| Compound | Space group | Theory | net magnetic moment μ [μB per atom] |
|---|---|---|---|
| ThPt5Ge | R-3m | DFT (r2SCAN) | 0.00 |
| GaAl3N4 | P-3m1 | hybrid DFT (HSE06) | 0.00 |